First-principles data

MoAu4 in I4/mmm by PBEsol+DMFT → γel 6.945 mJ/(mol K²)
La4Ti2Zn2Bi3AsO4 in Fmm2 by PBEsol+DMFT → γel 28.58 mJ/(mol K²)